r2SCAN+rVV10 gives monoclinic Pt3Se4TeS in Cm (remark: doubtful: it includes the strain energy of another functional's geometry) a formation energy of -0.44 eV per atom.